First-principles data

Calculations on HfZrGe2O8 (I-4m2) (at 600 K) with r2SCAN yield a 100 × F_cubic/F_harmonic at classical thermal displacements of 18, a percentage contribution of four-phonon processes to the scattering of heat-carrying phonons of 8 and a 100 × κC/(κP + κC) of 11. Calculations on Ba4Sr4Y4Al3SiO17N2F (Cm, #8) (site: Y2) with an estimate of Ce³⁺'s light (r2SCAN+U ΔSCF and a learned potential's force constants) yield an estimated Ce³⁺ Stokes shift of 0.30 eV and an estimated bandwidth of each component of the Ce³⁺ emission doublet at 300 K of 223 meV. With r2SCAN, we obtain for Na3TaF8 (C2/c) a zz component of the Ta electric-field-gradient tensor in its principal axis system of 19.4 ×10²¹ V/m², an EFG asymmetry parameter η at the Ta site of 0.51, a size of the Ta NMR quadrupolar coupling CQ of 1486 MHz and a highest pure quadrupole resonance frequency of tantalum of 310 MHz. Calculations on Hf4PtGe (P4/mcc) with r2SCAN yield a mean atoms-in-molecules (AIM) basin volume for Hf of 18.0 Å^3, a mean atoms-in-molecules (AIM) basin volume for Pt of 23.5 Å^3 and a mean atoms-in-molecules (AIM) basin volume for Ge of 21.9 Å^3. Calculations on ordered Hg0.25Zn0.75Se (Pmn21, #31) with r2SCAN+rVV10 yield a conduction-band effective mass of 0.11 m₀. With r2SCAN, we obtain for CaZrB4 (P6/mmm, #191) an average Bader charge of Ca of 1.29 e, an average Bader charge of Zr of 1.74 e and an average Bader charge of B of -0.76 e. With r2SCAN+rVV10, we obtain for Sr2SnSe4 (P21/m, #11) an E_above_hull of 51 meV per atom, a cohesive energy of 4.10 eV atom⁻¹, a mass density of 4.85 g/cm³ and an E_form (SOC) of -1.501 eV atom⁻¹. With r2SCAN, we obtain for Ti5CrCo6 (Cmmm, #65) a DOS(EF) of 0.41 per eV per atom. Calculations on LiSrPO4 (P61) (at 300 K) with r2SCAN yield a frequency ω at which the normalized cumulative κL reaches 50% of 42 cm⁻¹ and a frequency ω at which the normalized cumulative κL reaches 90% of 131 cm⁻¹. With DD-RSH-CAM, we obtain for Sn3P4 (P-43m) (+1.6% biaxial strain in the (111) plane, other dimensions held) a strong-absorption onset (α = 10 μm⁻¹) of 1.895 eV, a reflectance at 589 nm of 39.53 %, a 589 nm refractive index of 4.229, an Im(ñ) at 589 nm of 0.795, a 193 nm refractive index of 1.362 and an Im(ñ) at 193 nm of 2.590. With r2SCAN, we obtain for Mg2Ag3Ge (P63/mmc, #194) a spectral width of the hyperbolic regime of 0.00 eV and a mean interband ε″ (800–2500 nm) of 38. Calculations on KNaSc2Cl8 (P2/m, #10) with r2SCAN+rVV10 yield an E_above_hull of 61 meV per atom, a cohesive energy of 4.12 eV atom⁻¹ and a mass density of 2.31 g/cm³. With r2SCAN, we obtain for Mg8NiPt2 (C2/m, #12) an interband imaginary permittivity ε″ at 0.5 eV of 94, an interband imaginary permittivity ε″ at 0.75 eV of 49, an interband imaginary permittivity ε″ at 1 eV of 36, an interband imaginary permittivity ε″ at 1.25 eV of 27, an interband imaginary permittivity ε″ at 1.5 eV of 19 and an interband imaginary permittivity ε″ at 2 eV of 17. Calculations on CrIrGa2 (Fm-3m, #225) with r2SCAN yield an average Bader charge of Cr of 0.76 e, an average Bader charge of Ir of -1.50 e and an average Bader charge of Ga of 0.37 e. Calculations on YMgAl4 (P-3m1, #164) with r2SCAN yield a partial DOS of Y 4d states at EF per eV and Y atom of 0.77 and a partial DOS of Al 3p states at EF per eV and Al atom of 0.24. With r2SCAN, we obtain for the Si_Ga–H_i complex in InGaZnO4 (P2/m, #10) (ordered alloy phase) an association energy (Si_Ga^+ + H_i^+ -> (Si_Ga–H_i)^2+, energy released on pairing) of -0.17 eV.